Crystal & Space group & Theory & Color coordinate L* & a* (CIELAB colour) & b* & CIELAB chroma \\
\hline
Co2 In1 V1 & P4/mmm & r2SCAN meta-GGA & 79 & 0.00 & -5 & 5 \\